Formula & Space group & System & Method & sub-direct-gap refractive index n(589 nm) & Refractive-index anisotropy Δn at 589 nm (when below the direct energy gap) \\
\hline
monoclinic NaScGeS$_{4}$ & C2/m, no. 12 & gap: G0W0, wavelength: 589, thickness: 500 & r2SCAN with independent particles and G0W0's gap, at 589 nm & 2.25 & 0.212 \\